Calculations on triclinic LiCoSO4F (P-1) (calculated at 300 K) with r²SCAN+U yield a lattice thermal conductivity (a) of 3.1 W/(m K), a lattice thermal conductivity (b) of 3.7 W/(m K) and a lattice thermal conductivity (c) of 2.9 W/(m K).

With r²SCAN+rVV10 with HSE06 band edges, we obtain for the HfO2(101) [P42/nmc]/Zn2SnO4(101) [Imma] [spinel (111)] heterojunction, coincidence cell 2 a valence offset (film less substrate) of -1.60 eV and a conduction offset (film less substrate) of 1.89 eV.

With PBEsol, we obtain for tetragonal ordered HgS0.5Se0.25Te0.25 (I-42m) (lattice fixed to that of Cd4S2SeTe) a lowest optical phonon at the zone centre (negative if imaginary) of 15.98 cm⁻¹.

With r²SCAN+rVV10 shifted to the HSE06 gap, we obtain for Cs2KSn2Cl7 (I4/mmm) a calculated onset above band gap of 0.00 eV, an onset of direct absorption at 10 per μm of 2.56 eV, a direct absorption at 589 nm of 6.2 per μm and an efficiency of an ideal solar cell 0.5 μm thick by direct absorption of 25.1 %.

With r²SCAN+U, we obtain for monoclinic Zr2FeNaF11 (C2/m) (remark: has imaginary modes) a most imaginary phonon frequency of -64 cm-1, a highest phonon frequency of 670 cm-1 and a highest longitudinal phonon frequency at gamma of 670 cm-1.

With LDA, we obtain for VRu2Zn (Fm-3m) (at 10 GPa) a lowest optical phonon at the zone centre (negative if imaginary) of 176.3 cm⁻¹.

Calculations on orthorhombic PtCu4O5 (Cccm) with r²SCAN+U+rVV10 yield a density of 7.94 g/cm³ and an energy above competing phases of 2 meV/atom.

Calculations on monoclinic LaSb5O9 (Cm) with G0W0 from r²SCAN (with r²SCAN's spin-orbit coupling added) yield a calculated least direct gap by G0W0 with spin-orbit coupling of 3.98 eV and a calculated excess of the least direct gap over the band gap by G0W0 with spin-orbit coupling of 0.41 eV.

Calculations on CaGa2S4 (Cccm) with MS1 yield a calculated band gap of 3.16 eV. As measured, CaGa2S4 (orthorhombic, Fddd) has a band gap of 4.2 eV.

With PBEsol, we obtain for tetragonal ordered RbNaS0.5Te0.5 (P4mm) an elastic constant C33 of 32.00 GPa, an elastic constant C44 of 9.50 GPa, a Poisson's ratio (Hill average) of 0.273, a longitudinal speed of sound in a polycrystal of 3.235 km/s, a transverse speed of sound in a polycrystal of 1.807 km/s and an elastic Debye temperature of 189.1 K.

With r²SCAN, we obtain for the hexagonal Ni3U (10-11) surface (P63/mmc) a work function of 3.96 eV.

Calculations on monoclinic Sn2Au4Ca3 (C2/m) with r²SCAN yield a shear modulus of 25.6 GPa, a Young's modulus of 67.8 GPa, a Poisson ratio of 0.32, a density of 8.94 g/cm³, a hydrostatic bulk modulus of 57.7 GPa and a universal anisotropy index of 0.67.

With PBEsol, we obtain for cubic UKCsBr6 (F-43m) a largest spin moment on one atom of 1.925 μB.

Calculations on monoclinic CaSb2S4 (C2) with r²SCAN and r²SCAN+rVV10 (remark: signs depend on the cell's orientation) yield an ions' part of the Pockels coefficient (r63) of 3.36 pm/V, an ions' part of the Pockels coefficient (r41) of 2.79 pm/V, an ions' part of the Pockels coefficient (r22) of -1.73 pm/V, an ions' part of the Pockels coefficient (r32) of 0.67 pm/V, an ions' part of the Pockels coefficient (r12) of -0.70 pm/V and an ions' part of the Pockels coefficient (r61) of -0.49 pm/V.

With PBEsol, we obtain for orthorhombic CuPt2Ta (Pmmm) a density of states within about 0.2 eV of the Fermi level of 0.459 states/eV per atom, a mean Fermi velocity of 6.028 10⁵ m/s, a shear modulus (Hill average) of 103.1 GPa, a Young's modulus (Hill average) of 272.5 GPa, a Poisson's ratio (Hill average) of 0.322 and a longitudinal speed of sound in a polycrystal of 4.671 km/s.

With r²SCAN, we obtain for cubic TcBa2NaH6 (Fm-3m) a nearest neighbours (Tc–H) of 1.82 Å, a nearest neighbours (Na–H) of 2.26 Å and a nearest neighbours (Ba–H) of 2.90 Å.

With HSE06, we obtain for hexagonal GaMgTm (P-62m) a undoped Seebeck coefficient with scattering by density of states (300 K) of -1 μV/K, a undoped Seebeck coefficient with scattering by density of states (600 K) of 3 μV/K and a undoped Seebeck coefficient with scattering by density of states (900 K) of 3 μV/K.

With r²SCAN, we obtain for hexagonal Cd3Sc (P63/mmc) a bulk modulus of 70 GPa.

With r²SCAN+rVV10 with HSE06 band edges, we obtain for S-site O in orthorhombic Ta2Sb2S7 (Imm2) (4d site at (0, 0.11, 0.85)) a transition level above valence band (+1/0) of 0.01 eV and a transition level below conduction band (+1/0) of 0.64 eV.

With r²SCAN, we obtain for tetragonal ordered YGa4.5Al0.5 (P4/mmm) a resistivity times mean free path along worst axis of 14.0 ×10⁻¹⁶ Ω m².

Calculations on As-site Ge in monoclinic K3BAs2 (C2/c) with HSE06 (remark: further charges may be stable) yield a transition level above valence band (0/-1) of 1.08 eV and a transition level below conduction band (0/-1) of 1.02 eV.

Calculations on monoclinic CaSb2 (P21/m) with r²SCAN+rVV10 yield a mean Bader basin volume (Ca) of 14.8 Å³ and a mean Bader basin volume (Sb) of 35.6 Å³.

With r²SCAN+D3(BJ), we obtain for a neutral Ga-site vacancy in trigonal Ga2Mg2S5 (P-3m1) (36-atom supercell) a mean outward shift of the defect site's first shell of neighbours of -0.366 Å and a largest shift of a host atom of 1.062 Å.

With r²SCAN+U, we obtain for K2BaMnV2O8 (P-3m1) an electron density of states mass of 3.3 m_e, an effective density of conduction states at 300 K of 1.5e+20 per cm³, a distance to the next conduction band of its spin of 0.00 eV, a distance to the conduction bottom of the other spin of 0.12 eV, a hole mass of 25 m_e and a hole density of states mass of 17 m_e.

With r²SCAN+rVV10, we obtain for Rb3PbNp3Se8 (R-3m) an energy above hull of 10 meV/atom, a cohesive energy of 4.33 eV/atom and a density of 6.04 g/cm³.

Calculations on α-N2O4 with HSE06 yield a calculated least direct gap of 4.41 eV and a calculated band gap with spin-orbit coupling of 4.41 eV.

With r²SCAN+rVV10, we obtain for BaMgBiSb (I4/mmm) a permittivity at 633 nm (ε1) of 5.8 and a permittivity at 633 nm (ε2) of 2.7.

With r²SCAN+rVV10, we obtain for glassy (TiO2)0.9(SiO2)0.1 (remark: a learned potential made the glass) a Cahill-Pohl minimum thermal conductivity at 300 K of 1.2 W/(m K), a Cahill-Pohl minimum thermal conductivity at high temperature of 1.5 W/(m K), a longitudinal speed of sound of 6.50 km/s and a transverse speed of sound of 3.53 km/s.

Calculations on orthorhombic Pd2RhLa2 (Amm2) with r²SCAN yield a field gradient Vzz (Rh) of -11.2 ×10²¹ V/m² and a field gradient's asymmetry (Rh) of 0.58.

Calculations on glassy (SiO2)0.685(SrO)0.228(K2O)0.087 with r²SCAN+rVV10 (remark: a learned potential made the glass; this method failed its lab check; its conductivities tend to be low) yield a Allen-Feldman thermal conductivity (600 K) of 0.756 W/(m K).

Calculations on rhombohedral RuLi2NaF6 (R3) with r²SCAN yield a formation energy of -2.61 eV per atom.

Calculations on hexagonal Mo3HfO6 (P63/mcm) with r²SCAN yield a formation energy of -1.99 eV per atom.